First-principles data

| Crystal | Space group | System | Theory | Atomic volume [Å³ per atom] |
|---|---|---|---|---|
| Ir₄In₃Pb₃ | P2/c | periodic 2/2 multilayer | r²SCAN | 20.7 |
| Na₂BaCuAlSi₃ | Pmn2₁ | - | r2SCANh | 24.1 |
| Be12Ta | I4/mmm | - | PBEsol | 8.5 |
| Rb₂CuCl₃ | Pnma | - | r2SCAN+rVV10 | 27.6 |